orthorhombic Ba2SbO5 (Pnma, No. 62) / r2SCAN / Ba 5d partial density of states at the Fermi level per eV per Ba atom 0.053 / Sb 5s partial density of states at the Fermi level per eV per Sb atom 0.001 / Sb 5p partial density of states at the Fermi level per eV per Sb atom 0.006 / O 2p partial density of states at the Fermi level per eV per O atom 0.71
Ba3SrMo4O16 (P1) / HSE06 / calculated E_gap with SO coupling 5.48 eV
Ni3Ir (P63/mmc) / r2SCAN / real part of the relative permittivity at 633 nm -12 / dielectric loss factor ε″ at 633 nm wavelength 29
(112) orthorhombic NbV2B4 surface (Immm, No. 71), B-terminated, with VB beneath / r2SCAN / work function φ 4.65 eV
trigonal Ta3SeI4Br3 (P3m1, No. 156) / r2SCAN+rVV10 shifted to the HSE06 gap / calculated absorption onset relative to the band gap 0.01 eV / optical absorption edge at 10 μm⁻¹ (direct transitions only) 1.74 eV / α_dir(589 nm) 0.76 per μm / ideal solar cell efficiency η (thickness L = 0.5 μm, direct absorption) 30.7 %
monoclinic SrPO3F (P21/c, No. 14), mobile holes (h⁺) / r2SCAN + spin-orbit coupling (remark: The holes are so heavy that they may hop rather than move in bands, which the calculation assumes) / S at carrier concentration 1e+18 cm⁻³ and T = 900 K 857 uV/K / S at carrier concentration 1e+19 cm⁻³ and T = 900 K 658 uV/K / S at carrier concentration 1e+20 cm⁻³ and T = 900 K 460 uV/K / S at carrier concentration 1e+21 cm⁻³ and T = 900 K 261 uV/K
monoclinic UAsSe4 (P2/m, No. 10) / r2SCAN+rVV10 / ΔE_hull 104 meV per atom / cohesion energy 4.05 eV atom⁻¹ / mass per unit volume 6.32 g/cc / E_form (SOC) -0.760 eV atom⁻¹
LaNb2Al4 (I4/mmm) / r2SCAN / bulk modulus K 105 GPa
monoclinic Ga2Te2BrCl (Cm, No. 8) / r2SCAN+rVV10 shifted to the HSE06 gap / calculated absorption onset relative to the band gap 0.61 eV / optical absorption edge at 10 μm⁻¹ (direct transitions only) 3.22 eV / α_dir(589 nm) 0.039 per μm / ideal solar cell efficiency η (thickness L = 0.5 μm, direct absorption) 9.6 %
Zr5CuBi3 (P63/mcm), (0001) surface, ending in Zr3Bi3 over Zr2Cu / r2SCAN / work function φ 3.73 eV
Y4Fe4Ga (C2/m) / r2SCAN / ħω_p 1.58 eV / r.m.s. Fermi speed 1.71 ×10⁵ m/s / product of electrical resistivity ρ and carrier mean free path λ 36.2 ×10⁻¹⁶ Ω m² / lowest plasma frequency ωp 1.45 eV / largest principal value of ωp 1.64 eV / product of bulk resistivity and mean free path (ρ0λ) along the optimal axis 32.6 ×10⁻¹⁶ Ω m²
rhombohedral Li2NaInCl6 (R3, No. 146) / r2SCAN / E_f -1.80 eV atom⁻¹